With DD-RSH-CAM, we obtain for a vacancy on the S sublattice in tetragonal Zn₃BeS₄ (I4̄2m, No. 121) (remark: further charges may be stable) an E(0/+2) - E_VBM of 1.93 eV, an E_CBM - E(0/+2) of 2.75 eV, an E(-2/0) - E_VBM of 4.03 eV and an E_CBM - E(-2/0) of 0.65 eV.
Calculations on the H-vacancy pair (Hᵢ–V_Ge) in Ge-I with HSE06 hybrid DFT (remark: at or just beyond a band edge in HSE06) yield an E(0/+1) - E_VBM of -0.05 eV and an E_CBM - E(0/+1) of 0.80 eV.
With r2SCAN with HSE06 band edges, we obtain for Sb incorporated on the Sn sublattice in chalcopyrite-type ZnSnP₂ an E(0/+1) - E_VBM of 1.18 eV, an E_CBM - E(0/+1) of 0.49 eV, an E(-1/0) - E_VBM of 1.58 eV and an E_CBM - E(-1/0) of 0.09 eV.
Calculations on a vacancy on the O sublattice in ZrCuSiAs-type LaZnAsO with DD-RSH-CAM (remark: further charges may be stable) yield an E(+1/+2) - E_VBM of 0.59 eV and an E_CBM - E(+1/+2) of 0.98 eV.
Calculations on the Ta-Ga pair (Ta_Sn–Ga_Sn) in rutile SnO₂ (P4₂/mnm, No. 136) with PBE0 yield an E(0/+1) - E_VBM of 0.73 eV.
Calculations on O vacancy in Y3BiO7 (P-1) (site 2i at 0.45 0.36 0.66) with DD-RSH-CAM (remark: further charges may be stable) yield an E(0/+2) - E_VBM of 2.51 eV and an E_CBM - E(0/+2) of 1.69 eV.